{"formula": "Ca3Pd3Al8", "sg": "C2/m", "xc": "r²SCAN", "absorption cross section per particle volume (C_abs/V) for a small sphere immersed in water, 400 to 700 nm [μm²/μm³]": 16, "absorption cross section per particle volume (C_abs/V) for a small sphere immersed in water, 700 to 1350 nm [μm²/μm³]": 4.1}
{"formula": "TmSnGe", "sg": "Cmcm", "xc": "r²SCAN", "absorption cross section per particle volume (C_abs/V) for a small sphere immersed in water, 400 to 700 nm [μm²/μm³]": 15, "absorption cross section per particle volume (C_abs/V) for a small sphere immersed in water, 700 to 1350 nm [μm²/μm³]": 5.3}